mBEEF predicts that TiCo2Pt (P4/mmm) (-2.25% biaxial strain in the (001) plane) (remark: doubtful) has a calculated bandgap of 0.00 eV.

hybrid DFT (HSE06) gives Hg2IBr3 (Pmm2) a calculated bandgap of 1.96 eV.